With r²SCAN, we obtain for Au$_{6}$Zn$_{8}$Ge in R$\bar{3}$ an electrons per atom (filled shells, Au 5d) of 9.7, a band centre from the Fermi level (filled shells, Au 5d) of -5.24 eV, an electrons per atom (filled shells, Zn 3d) of 10, a band centre from the Fermi level (filled shells, Zn 3d) of -7.54 eV, an electrons per atom (filled shells, Ge 4s) of 1.8 and a band centre from the Fermi level (filled shells, Ge 4s) of -8.69 eV.
Calculations on monoclinic C14H14AgN5O3 in P2/c with r2SCAN+rVV10 yield an electrons per atom (filled shells, Ag 4d) of 9.8, a band centre from the valence band top (filled shells, Ag 4d) of -2.06 eV, an electrons per atom (filled shells, C 2p) of 2.8, a band centre from the valence band top (filled shells, C 2p) of -5.62 eV, an electrons per atom (filled shells, O 2p) of 4.5 and a band centre from the valence band top (filled shells, O 2p) of -3.77 eV.
Calculations on CuSbTe$_{2}$ in Pna2$_{1}$ with r2SCAN+rVV10 yield an electrons per atom (filled shells, Cu 3d) of 9.8, a band centre from the valence band top (filled shells, Cu 3d) of -2.60 eV, an electrons per atom (filled shells, Sb 5s) of 1.9, a band centre from the valence band top (filled shells, Sb 5s) of -9.37 eV, an electrons per atom (filled shells, Sb 5p) of 2.8 and a band centre from the valence band top (filled shells, Sb 5p) of -3.78 eV.
With r²SCAN, we obtain for Y$_{4}$AsP$_{2}$ in Cmcm an electrons per atom (filled shells, Y 4d) of 2.1, an electrons per atom (filled shells, As 4s) of 1.5, a band centre from the Fermi level (filled shells, As 4s) of -11.12 eV, an electrons per atom (filled shells, As 4p) of 4.0, a band centre from the Fermi level (filled shells, As 4p) of -3.08 eV and an electrons per atom (filled shells, P 3p) of 3.9.
Calculations on Y$_{3}$Ru$_{2}$Ga$_{9}$ in Immm with r²SCAN yield an electrons per atom (filled shells, Y 4d) of 2.1, a band centre from the Fermi level (filled shells, Y 4d) of -2.56 eV, an electrons per atom (filled shells, Ru 4d) of 7.5, a band centre from the Fermi level (filled shells, Ru 4d) of -2.08 eV, an electrons per atom (filled shells, Ga 4s) of 1.0 and a band centre from the Fermi level (filled shells, Ga 4s) of -7.14 eV.
Calculations on Nb2Ru5B2Sb in P4/mbm with r²SCAN yield an electrons per atom (filled shells, Sb 5s) of 1.3, a band centre from the Fermi level (filled shells, Sb 5s) of -11.58 eV, an electrons per atom (filled shells, Sb 5p) of 3.1 and a band centre from the Fermi level (filled shells, Sb 5p) of -5.45 eV.
With r²SCAN, we obtain for Ag$_{6}$Au$_{5}$Sb in Immm an electrons per atom (filled shells, Ag 4d) of 9.9, a band centre from the Fermi level (filled shells, Ag 4d) of -4.75 eV, an electrons per atom (filled shells, Au 5d) of 9.8, a band centre from the Fermi level (filled shells, Au 5d) of -4.38 eV, an electrons per atom (filled shells, Sb 5s) of 1.8 and a band centre from the Fermi level (filled shells, Sb 5s) of -9.53 eV.
Calculations on TlCrGeTe$_{3}$ in P2$_{1}$/m with r2SCAN+rVV10 yield an electrons per atom (filled shells, Tl 6s) of 1.9, a band centre from the Fermi level (filled shells, Tl 6s) of -5.60 eV, an electrons per atom (filled shells, Tl 6p) of 1.1, an electrons per atom (filled shells, Cr 3d) of 4.8, a band centre from the Fermi level (filled shells, Cr 3d) of -2.46 eV and an electrons per atom (filled shells, Ge 4s) of 1.6.
With r²SCAN, we obtain for CaAg$_{2}$Ga$_{2}$ in P4/nmm an electrons per atom (filled shells, Ag 4d) of 9.7, a band centre from the Fermi level (filled shells, Ag 4d) of -5.38 eV, an electrons per atom (filled shells, Ga 4s) of 1.4, a band centre from the Fermi level (filled shells, Ga 4s) of -6.31 eV, an electrons per atom (filled shells, Ga 4p) of 2.6 and a band centre from the Fermi level (filled shells, Ga 4p) of -2.59 eV.
With r²SCAN, we obtain for TbAsS in Pnma an electrons per atom (filled shells, Tb 5d) of 1.9, an electrons per atom (filled shells, As 4s) of 1.7, a band centre from the Fermi level (filled shells, As 4s) of -10.94 eV, an electrons per atom (filled shells, As 4p) of 3.4, an electrons per atom (filled shells, S 3p) of 4.7 and a band centre from the Fermi level (filled shells, S 3p) of -3.29 eV.
With r2SCAN+rVV10, we obtain for BaTe in P63/mmc an electrons per atom (filled shells, Ba 5p) of 6.0, a band centre from the valence band top (filled shells, Ba 5p) of -12.77 eV, an electrons per atom (filled shells, Te 5s) of 1.9, a band centre from the valence band top (filled shells, Te 5s) of -9.38 eV, an electrons per atom (filled shells, Te 5p) of 5.4 and a band centre from the valence band top (filled shells, Te 5p) of -1.05 eV.
With r2SCAN+rVV10, we obtain for C$_{9}$H$_{3}$Co$_{2}$FO$_{6}$ in C2/c an electrons per atom (filled shells, Co 3d) of 7.2, a band centre from the valence band top (filled shells, Co 3d) of -1.93 eV, an electrons per atom (filled shells, H 1s) of 0.6, a band centre from the valence band top (filled shells, H 1s) of -6.21 eV, an electrons per atom (filled shells, C 2p) of 2.3 and a band centre from the valence band top (filled shells, C 2p) of -5.70 eV.
Calculations on Ca2Pd8As in Amm2 with r²SCAN yield an electrons per atom (filled shells, Pd 4d) of 9.4, a band centre from the Fermi level (filled shells, Pd 4d) of -2.67 eV, an electrons per atom (filled shells, As 4s) of 1.6, a band centre from the Fermi level (filled shells, As 4s) of -12.14 eV, an electrons per atom (filled shells, As 4p) of 3.6 and a band centre from the Fermi level (filled shells, As 4p) of -4.39 eV.
With r²SCAN, we obtain for AcSnSbO6 in P-31c an electrons per atom (filled shells, O 2p) of 5.0 and a band centre from the valence band top (filled shells, O 2p) of -1.75 eV.
With r²SCAN, we obtain for Pd$_{2}$PtAg$_{5}$ in Pbam an electrons per atom (filled shells, Pd 4d) of 9.5, a band centre from the Fermi level (filled shells, Pd 4d) of -2.02 eV, an electrons per atom (filled shells, Pt 5d) of 9.3, a band centre from the Fermi level (filled shells, Pt 5d) of -2.24 eV, an electrons per atom (filled shells, Ag 4d) of 9.8 and a band centre from the Fermi level (filled shells, Ag 4d) of -4.42 eV.
With r²SCAN, we obtain for Gd$_{3}$Ni$_{19}$B$_{10}$ in C2/m an electrons per atom (filled shells, B 2p) of 2.7 and a band centre from the Fermi level (filled shells, B 2p) of -4.58 eV.
Calculations on CsTlCO3 in C2/m with r²SCAN yield an electrons per atom (filled shells, C 2p) of 1.4, a band centre from the valence band top (filled shells, C 2p) of -5.66 eV, an electrons per atom (filled shells, O 2p) of 4.8 and a band centre from the valence band top (filled shells, O 2p) of -2.89 eV.
With r²SCAN, we obtain for Ag$_{3}$SF in P2$_{1}$/c an electrons per atom (filled shells, Ag 4d) of 9.8, a band centre from the valence band top (filled shells, Ag 4d) of -3.48 eV, an electrons per atom (filled shells, S 3p) of 4.8, a band centre from the valence band top (filled shells, S 3p) of -3.35 eV, an electrons per atom (filled shells, F 2p) of 5.7 and a band centre from the valence band top (filled shells, F 2p) of -3.71 eV.
With r²SCAN, we obtain for Lu$_{3}$C$_{2}$H in Immm an electrons per atom (filled shells, Lu 5d) of 1.9, an electrons per atom (filled shells, Lu 4f) of 14, a band centre from the Fermi level (filled shells, Lu 4f) of -3.97 eV, an electrons per atom (filled shells, C 2p) of 3.4, a band centre from the Fermi level (filled shells, C 2p) of -1.73 eV and an electrons per atom (filled shells, H 1s) of 1.2.
Calculations on Bi$_{2}$GaAlO$_{6}$ in P2$_{1}$/c with r²SCAN yield an electrons per atom (filled shells, Ga 4p) of 0.8, a band centre from the valence band top (filled shells, Ga 4p) of -4.89 eV, an electrons per atom (filled shells, Al 3p) of 0.7, a band centre from the valence band top (filled shells, Al 3p) of -4.81 eV, an electrons per atom (filled shells, O 2p) of 5.0 and a band centre from the valence band top (filled shells, O 2p) of -3.03 eV.
Calculations on Tl$_{3}$Ce$_{3}$NpS$_{8}$ in R$\bar{3}$m with r2SCAN+rVV10 yield an electrons per atom (filled shells, Np 6d) of 2.2, an electrons per atom (filled shells, Np 5f) of 3.9, a band centre from the valence band top (filled shells, Np 5f) of -1.81 eV, an electrons per atom (filled shells, S 3p) of 4.6 and a band centre from the valence band top (filled shells, S 3p) of -3.14 eV.
With r²SCAN, we obtain for Pt$_{6}$AlGe in P4/mmm an electrons per atom (filled shells, Pt 5d) of 9.0, a band centre from the Fermi level (filled shells, Pt 5d) of -3.65 eV, an electrons per atom (filled shells, Al 3p) of 2.0, a band centre from the Fermi level (filled shells, Al 3p) of -5.28 eV, an electrons per atom (filled shells, Ge 4s) of 1.6 and a band centre from the Fermi level (filled shells, Ge 4s) of -8.87 eV.
Calculations on Y$_{3}$CuSnS$_{7}$ in P6$_{3}$ with r²SCAN yield an electrons per atom (filled shells, Y 4d) of 1.7, an electrons per atom (filled shells, Cu 3d) of 9.7, a band centre from the valence band top (filled shells, Cu 3d) of -1.71 eV, an electrons per atom (filled shells, Sn 5s) of 1.2, a band centre from the valence band top (filled shells, Sn 5s) of -8.69 eV and an electrons per atom (filled shells, Sn 5p) of 1.9.
Calculations on GaTaO$_{4}$ in Cmmm with r²SCAN yield an electrons per atom (filled shells, O 2p) of 4.9 and a band centre from the valence band top (filled shells, O 2p) of -2.80 eV.